HfS3 (P21/m) was studied in PBE+D3(BJ), where its cell volume V (Z = 2) equals 158.7 Å³.
Within PET-MAD-S 1.6 (machine-learned potential), FPtSr (R-3m) is found to have a conventional cell volume (hexagonal axes, 18 atoms) of 375.7 Å³ and a volume per atom of 20.87 Å³.
In3Rh4Ti (I4/mmm) was studied in r2SCAN, where its unit cell volume equals 255.8 Å³ and its number of atoms in the cell equals 16.
cubic cesium germanium bromide (Pm-3m) was studied in AM05, where its cell volume V (5 atoms) equals 168.2 Å³ and its volume per atom equals 33.64 Å³.
Within GAM, Cr2Tl (I4/mmm) is found to have a unit cell volume (6 atoms) of 91.46 Å³.
tetragonal indium monotelluride (I4/mcm) was studied in PET-OMAD-S (machine-learned potential), where its conventional cell volume (Z = 8) equals 489.1 Å³.
Within MACE-MPA-0 (machine-learned potential), Ag3Si (Cmmm) is found to have a cell volume V (8 atoms) of 137.4 Å³ and a volume per atom of 17.17 Å³.
Within r2SCAN+SOC, AlAs2Ga2InN2 (Cm) is found to have a cell volume of 273.0 Å³ and a number of formula units Z of 2.
CuPt-ordered GaInP2 (R3m) was studied in LDA, where its conventional cell volume (hexagonal axes) equals 267.4 Å³ and its number of formula units Z equals 3.
NaYF4 (P3) was studied in PBE, where its cell volume V (18 atoms) equals 225.9 Å³.
Within r2SCAN, La4RuRh (P21/c) is found to have a cell volume V of 390.2 Å³ and a number of formula units Z of 2.
Within PBEsol, ThOTe (thorium oxytelluride) (P4/nmm) is found to have a unit cell volume (6 atoms) of 126.3 Å³.
CdO6Sr2Te (Fm-3m) was studied in HSE06, where its cell volume V (Z = 4) equals 556.5 Å³.
Within r2SCAN+rVV10, CsCu2Sc3Te6 (C2/m) is found to have a volume of the conventional unit cell of 695.8 Å³ and a number of atoms in the cell of 24.
Within optB88-vdW, zinc-blende GeSi is found to have a unit cell volume of 177.4 Å³, a number of formula units Z of 4 and a volume per atom of 22.17 Å³.
Within r2SCAN, BrOsTe (P-3m1) is found to have a cell volume of 157.8 Å³ and a number of atoms in the cell of 6.
Within PET-OMAD-S (machine-learned potential), CaGe (Cmcm) is found to have a cell volume V of 191.9 Å³ and a number of atoms in the cell of 8.
Within r2SCAN, GaAl2Te3 (C2/m) is found to have a cell volume V (24 atoms) of 786.7 Å³.
CaMg3Sn2 (C2/m) was studied in r2SCAN, where its unit cell volume (Z = 4) equals 629.8 Å³.
Within r2SCAN, AlCaCu2Ni2 (Cmmm) is found to have a unit cell volume of 175.9 Å³ and a number of atoms in the cell of 12.
Ni3Sc2Ti (Immm) was studied in r2SCAN, where its conventional cell volume equals 182.6 Å³ and its number of atoms in the cell equals 12.
Within PBE, AuCl2Cu (P3m1) is found to have a unit cell volume of 89.97 Å³ and a number of atoms in the cell of 4.
BiRuZr (P-62m) was studied in PET-OMat-S (machine-learned potential), where its volume of the conventional unit cell equals 184.2 Å³ and its number of atoms in the cell equals 9.
CdPbS2 (P3m1) was studied in CHGNet 0.3.0 (machine-learned potential), where its conventional cell volume (Z = 1) equals 119.6 Å³.
Nb7Pt (P4/mmm) was studied in HSE06, where its unit cell volume equals 139.1 Å³ and its number of formula units Z equals 1.
Within PET-OMat-S (machine-learned potential), TaNbP2 (P-6) is found to have a cell volume V (12 atoms) of 217.8 Å³.
Within r2SCAN, antiperovskite Mn3PtN (Pm-3m) is found to have a volume of the unit cell of 63.50 Å³ and a number of formula units Z of 1.
Within r2SCAN+D3(BJ), C2H4N4 (P2_1/c) is found to have a volume of the conventional unit cell (Z = 4) of 406.3 Å³ and a volume per atom of 10.16 Å³.
Within r2SCAN, C7Hf2N14Sr3 (C222_1) is found to have a cell volume V of 1690 Å³ and a number of formula units Z of 4.
Ni(ClO2)(SeO4) (P-1) was studied in r2SCAN+U, where its cell volume equals 256.9 Å³ and its number of atoms in the cell equals 18.
Within PBEsol, C2SiTi (P-4m2) is found to have a cell volume of 92.78 Å³, a number of atoms in the cell of 8 and a volume per atom of 11.60 Å³.
CaCuRuSi2 (I-4m2) was studied in PBEsol, where its unit cell volume (Z = 2) equals 160.1 Å³.